DFT results

[r2SCAN+U] ZnMnCr2F8 (C2/m): energy above the ground-state hull = 45 meV/atom, theoretical density = 4.13 g/cm3
[r2SCAN+rVV10] RbHTe (Amm2): energy above the ground-state hull = 10 meV/atom, cohesion energy = 2.57 eV/atom, theoretical density = 3.79 g/cm3, SOC-corrected formation energy = -0.677 eV/atom